We ran PBEsol on the (010) surface of Pd5Ag (Cmmm, no. 65) (slab thickness = 11.7 Å) and found that its surface energy is 1.93 J m-2.
When the (112) surface of YNiP2 (I-4m2, no. 119) (NM calculation) is calculated with r2SCAN, the surface energy is 1.34 J m-2.
We ran MACE-MPA-0 (machine-learned potential) on the (0001) surface of Fe2Ga3 (P-3m1, no. 164) (slab thickness = 19.5 Å) and found that its surface energy is 1.30 J m-2.
We ran r2SCAN on the (22-1) surface of Mn2Fe3 (C2/c, no. 15) (remark: perhaps lowered by a distortion) and found that its surface energy is 1.84 J m-2.
We ran r2SCAN on the (33-1) surface of Cd3Te2S (Cc, no. 9) and found that its surface energy is 0.31 J m-2.
When the (130) surface of HfTi2O (Cmmm, no. 65) is calculated with r2SCAN, the surface energy is 2.30 J m-2.
When the (11-20) surface of AuIn4Sb (R-3m) (4.6 Å film) is calculated with HSE12s (remark: doubtful: it includes the strain energy of another functional's geometry), the surface energy is 0.45 J m-2.
We ran r2SCAN on the (010) surface of Na4MgSi2Se6 (C2) and found that its surface energy is 0.34 J m-2.
We ran r2SCAN on the (132) surface of Mn6Co5Ge (Cmmm, no. 65) and found that its surface energy is 2.15 J m-2.
When the (110) surface of PbTi2O6 (C2/m, no. 12) is calculated with r2SCAN, the surface energy is 0.88 J m-2.
We ran r2SCAN on the (11-20) surface of SnNb(PO4)3 (R3c) and found that its surface energy is 1.44 J m-2.
When the (10-13) surface of Nb4W2Mo3 (P-3m1, no. 164) is calculated with r2SCAN, the surface energy is 3.29 J m-2.
When the (10-14) surface of Sc8Ti9TaB36 (R-3m, no. 166) is calculated with r2SCAN, the surface energy is 3.45 J m-2.
When the (111) surface of CClF3 (Cmc21) is calculated with r2SCAN+rVV10, the surface energy is 0.09 J m-2.
When the (100) surface of Au13Cu2 (P-1, no. 2) (slab thickness = 9.9 Å) is calculated with HSE06 (remark: doubtful: it includes the strain energy of another functional's geometry), the surface energy is 1.03 J m-2.
When the (101) surface of AuAl (Pnma, no. 62) is calculated with LDA, the surface energy is 1.37 J m-2.